Calculated properties

MgSiSe3 (I-42d) by r²SCAN+rVV10 -> cell volume (40 atoms) 1037 Å³
CSi$_{7}$ (P3m1, No. 156) by r2SCAN -> cell volume 141.1 Å³, number of formula units Z 1
HfTiSe2Te2 (P-3m1) by BEEF-vdW -> cell volume 163.7 Å³, number of atoms in the cell 6
Ag$_{2}$P$_{2}$O$_{7}$ (C2/m, No. 12) by r2SCAN -> cell volume 278.5 Å³, number of atoms in the cell 22